- intermetallic YAgGa (C2/m): r2SCAN meta-GGA unit cell volume 252.0 Å³, number of atoms in the cell 12, volume per atom 21.00 Å³
- Ba4MgTe5 (barium magnesium telluride) (I4/mmm): vdW-DF2 unit cell volume 880.8 Å³, number of formula units Z 2, volume per atom 44.04 Å³
- intermetallic Re2IrAl2 (I4/mmm): GGA-PBEsol unit cell volume (10 atoms) 137.7 Å³
- BaMg2Ga2N4 (barium magnesium gallium nitride) (P4/m): r²SCAN+rVV10 unit cell volume (18 atoms) 238.5 Å³, volume per atom 13.25 Å³
- Pb2Hg2S3Se (R3m): r2SCAN meta-GGA unit cell volume (hexagonal axes) 585.5 Å³, number of formula units Z 3
- Sc14HfTi (Amm2): r2SCAN meta-GGA unit cell volume 774.1 Å³, number of formula units Z 2
- intermetallic Nb2RuAl3 (R-3m): r2SCAN meta-GGA unit cell volume (hexagonal axes) 279.0 Å³, number of atoms in the cell 18
- intermetallic Y3Au7Sn3 (P63/m): r2SCAN meta-GGA unit cell volume 552.8 Å³, number of atoms in the cell 26
- P2TeO8 (Pnnm): GGA-PBE unit cell volume 284.2 Å³, number of atoms in the cell 22, volume per atom 12.92 Å³
- B4NPAs2 (R3m): GGA-PBEsol unit cell volume (hexagonal axes, Z = 3) 269.7 Å³
- Ho2Fe17C3 (holmium iron carbide) (R-3m): r2SCAN meta-GGA unit cell volume (hexagonal axes) 818.4 Å³, number of atoms in the cell 66
- Mg3Se2Te (P3m1): PET-OMat-S (machine-learned potential) unit cell volume 176.2 Å³, number of formula units Z 1, volume per atom 29.36 Å³
- Ga3Mo4Se11 (gallium molybdenum selenide) (P321): HSEsol unit cell volume 819.0 Å³, number of formula units Z 2
- intermetallic CaMg2Cu2 (Cmc21): GGA-PBEsol unit cell volume (Z = 4) 403.6 Å³, volume per atom 20.18 Å³
- intermetallic CoAg (P3m1): MACE-MPA-0 (machine-learned potential) unit cell volume 59.04 Å³, number of formula units Z 2
- Cd2Zn2S3Se (Cm): Stillinger-Weber (force field) unit cell volume 368.6 Å³, number of formula units Z 2
- cubic BAs (F-43m): PET-OMAD-S (machine-learned potential) unit cell volume (8 atoms) 109.1 Å³
- ErSeI (Pmmn): vdW-DF-cx unit cell volume 201.4 Å³, number of atoms in the cell 6, volume per atom 33.57 Å³
- In3GaP2Sb2 (Cm): GGA-PBEsol unit cell volume (16 atoms) 451.4 Å³, volume per atom 28.22 Å³
- GaAl7N8 (gallium aluminum nitride) (Cm): r2SCAN meta-GGA unit cell volume 337.0 Å³, number of formula units Z 2
- intermetallic IrCuAl (F-43m): DFT-LDA unit cell volume (Z = 4) 174.3 Å³
- Tc2O7 (Pbca): r2SCAN meta-GGA unit cell volume (36 atoms) 570.6 Å³
- intermetallic Sc3PtNi2 (P4/mmm): OFR2 unit cell volume 96.60 Å³, number of atoms in the cell 6, volume per atom 16.10 Å³
- intermetallic PdAu2Bi3 (Cmcm): r2SCAN meta-GGA unit cell volume 565.7 Å³, number of formula units Z 4, volume per atom 23.57 Å³
- C13H12Cl2N4OPb (P-1): r²SCAN+rVV10 unit cell volume 713.5 Å³, number of formula units Z 2, volume per atom 10.81 Å³
- Bi2Sn3Se6 (bismuth tin selenide) (C2/m): r²SCAN+rVV10 unit cell volume 634.7 Å³, number of formula units Z 2
- Ge4N4OS (Cm): DFT-LDA unit cell volume (Z = 2) 284.9 Å³, volume per atom 14.24 Å³
- Au2In2SeS3 (C2): r2SCAN meta-GGA unit cell volume 408.5 Å³, number of formula units Z 2
- Mg3Nb6O11 (magnesium niobium oxide) (P-3m1): r2SCAN meta-GGA unit cell volume (Z = 1) 236.6 Å³, volume per atom 11.83 Å³
- Na3LiGe2O6 (C2/m): r2SCAN meta-GGA unit cell volume 235.7 Å³, number of atoms in the cell 24, volume per atom 9.820 Å³
- awaruite (Ni3Fe): GGA-PBEsol unit cell volume 42.44 Å³, number of atoms in the cell 4
- gamma-glycine (C2H5NO2) (P31): rVV10 unit cell volume 232.5 Å³, number of atoms in the cell 30